## Lu6TeS12 (R-3)
PET-OMat-S (machine-learned potential) results
shear modulus (Hill average): 13.88 GPa
Young's modulus (Hill average): 38.98 GPa
elastic constant C11: 98.17 GPa
elastic constant C12: 64.28 GPa
elastic constant C13: 50.23 GPa
elastic constant C33: 87.84 GPa